Simulation summary

With r2SCAN+SOC, we obtain for electrons in MgGaAlSe4 (I-4) a (S²σ/τ)_max at T = 300 K of 8.0 ×10¹⁰ W/(m K² s), a (S²σ/τ)_max at T = 600 K of 25 ×10¹⁰ W/(m K² s) and a (S²σ/τ)_max at T = 900 K of 43 ×10¹⁰ W/(m K² s). Calculations on conduction electrons in tungsten aluminum boride MAB phase with HSE06+SOC yield a (S²σ/τ)_max at T = 300 K of 6.4 ×10¹⁰ W/(m K² s), a (S²σ/τ)_max at T = 600 K of 16 ×10¹⁰ W/(m K² s) and a (S²σ/τ)_max at T = 900 K of 21 ×10¹⁰ W/(m K² s). Calculations on holes in K2LiAlH6 (R-3m) with HSE06+SOC yield a (S²σ/τ)_max at T = 300 K of 13 ×10¹⁰ W/(m K² s), a (S²σ/τ)_max at T = 600 K of 37 ×10¹⁰ W/(m K² s) and a (S²σ/τ)_max at T = 900 K of 55 ×10¹⁰ W/(m K² s). Calculations on conduction electrons in Ca5Te4Se (Immm, No. 71) with r2SCAN+SOC yield a (S²σ/τ)_max at T = 300 K of 9.6 ×10¹⁰ W/(m K² s), a (S²σ/τ)_max at T = 600 K of 27 ×10¹⁰ W/(m K² s) and a (S²σ/τ)_max at T = 900 K of 49 ×10¹⁰ W/(m K² s). Calculations on conduction electrons in In4As3P (P-43m, No. 215) with r2SCAN+SOC (remark: The undoped crystal's own electrons and holes change the coefficient by 10 μV/K or more up to 10¹⁸ per cm³ at 900 K, and the second set's often at heavier doping and lower temperature too. Those values hang on the gap, and on giving electrons and holes the same relaxation time. r2SCAN usually makes a gap too narrow. HSE06 gives these bands a gap of 0.57 eV) yield a maximum power factor per unit relaxation time (PF/τ) for Seebeck magnitudes ≥ 100 μV/K at 900 K of 3.4 ×10¹⁰ W/(m K² s). With HSE06+SOC, we obtain for conduction electrons in hafnium nitride bromide (HfNBr) (Pmmn, No. 59) a (S²σ/τ)_max at T = 300 K of 6.8 ×10¹⁰ W/(m K² s), a (S²σ/τ)_max at T = 600 K of 13 ×10¹⁰ W/(m K² s) and a (S²σ/τ)_max at T = 900 K of 18 ×10¹⁰ W/(m K² s). With r2SCAN+SOC, we obtain for conduction electrons in IrSbS (Pca2_1, No. 29) a maximum power factor per unit relaxation time (PF/τ) for Seebeck magnitudes ≥ 100 μV/K at 300 K of 3.2 ×10¹⁰ W/(m K² s) and a maximum power factor per unit relaxation time (PF/τ) for Seebeck magnitudes ≥ 100 μV/K at 600 K of 8.7 ×10¹⁰ W/(m K² s). Calculations on hole-type charge carriers in Sc2MoO6 (P4_2/mnm, No. 136) with HSE06+SOC yield a (S²σ/τ)_max at T = 300 K of 6.1 ×10¹⁰ W/(m K² s), a (S²σ/τ)_max at T = 600 K of 16 ×10¹⁰ W/(m K² s) and a (S²σ/τ)_max at T = 900 K of 25 ×10¹⁰ W/(m K² s). With r2SCAN+SOC, we obtain for electrons in MgSiO3 post-perovskite (Cmcm) a (S²σ/τ)_max at T = 300 K of 2.7 ×10¹⁰ W/(m K² s), a (S²σ/τ)_max at T = 600 K of 7.5 ×10¹⁰ W/(m K² s) and a (S²σ/τ)_max at T = 900 K of 13 ×10¹⁰ W/(m K² s). With HSE06+SOC, we obtain for conduction electrons in NH4AgMoS4 (I-4, No. 82) a (S²σ/τ)_max at T = 300 K of 8.3 ×10¹⁰ W/(m K² s), a (S²σ/τ)_max at T = 600 K of 24 ×10¹⁰ W/(m K² s) and a (S²σ/τ)_max at T = 900 K of 33 ×10¹⁰ W/(m K² s). Calculations on hole-type charge carriers in CdC10N2H8I2 (Cmmm, No. 65) with r2SCAN+SOC yield a (S²σ/τ)_max at T = 300 K of 14 ×10¹⁰ W/(m K² s), a (S²σ/τ)_max at T = 600 K of 19 ×10¹⁰ W/(m K² s) and a (S²σ/τ)_max at T = 900 K of 21 ×10¹⁰ W/(m K² s). Calculations on hole-type charge carriers in Ga2GeO4 (Ama2, No. 40) with r2SCAN+SOC yield a (S²σ/τ)_max at T = 300 K of 14 ×10¹⁰ W/(m K² s), a (S²σ/τ)_max at T = 600 K of 18 ×10¹⁰ W/(m K² s) and a (S²σ/τ)_max at T = 900 K of 20 ×10¹⁰ W/(m K² s).